Simulation summary

Cu2BaSb2Se6 (space group P-1) / hybrid DFT (HSE06) / theoretical VBM–CBM gap 0.9 eV
Cr2O5 (space group P-1) / hybrid DFT (HSE06) / theoretical VBM–CBM gap 2.4 eV
Zr4Ru2N (space group Fd-3m) / DFT (r2SCAN) / theoretical VBM–CBM gap 0.0 eV
WMoSi4 (space group Cmmm), cell parameters taken from MoWGe4 / hybrid DFT (HSE06) / theoretical VBM–CBM gap 0.0 eV
CsDy2Cu3S5 (space group Cmcm) / hybrid DFT (HSE06) (remark: 4f levels left out) / theoretical VBM–CBM gap 2.4 eV
Ba12TiO8(O2)6 (space group P-4) / hybrid DFT (HSE06) / theoretical VBM–CBM gap 3.2 eV
Sr2BN2Cl (space group Pnma) / DD-RSH-CAM with spin-orbit coupling / theoretical VBM–CBM gap 5.2 eV
WN2 (space group Fd-3m) / hybrid DFT (HSE06) / theoretical VBM–CBM gap 1.4 eV
WMoO6 (space group Amm2) / hybrid DFT (HSE06) / theoretical VBM–CBM gap 2.9 eV
ZrTe2 (space group Pa-3) / r2SCAN+D3(BJ) / theoretical VBM–CBM gap 0.0 eV
TbAs3Se6 (space group P21/m) / hybrid DFT (HSE06) (remark: 4f levels left out) / theoretical VBM–CBM gap 0.9 eV
SnBa2SbAs (space group P21/m) / r2SCAN+rVV10 / theoretical VBM–CBM gap 0.1 eV
La2S3 (space group R-3c) / hybrid DFT (HSE06) / theoretical VBM–CBM gap 3.6 eV; vs measured: La2S3 (phase not stated): band gap = 2.7 eV
HfPS (space group Immm) / DFT (r2SCAN) / theoretical VBM–CBM gap 0.0 eV
Ta6O (space group C2/m), under an applied pressure of 20 GPa / hybrid DFT (HSE06) / theoretical VBM–CBM gap 0.0 eV
BeOsSi (space group Fdd2) / DFT (r2SCAN) / theoretical VBM–CBM gap 1.3 eV